[r²SCAN] CaGe₂S₃ (P-3m1, #164): calculated smallest direct gap = 1.060 eV
[HSE06] ThSb₂O₇ (Imma, #74): magnetic moment = 0.00 μB per atom